optB86b-vdW run on Cd5Te4I2 (space group Cm) finished: volume of the conventional unit cell = 804.3 Å³, number of formula units Z = 2, volume per atom = 36.56 Å³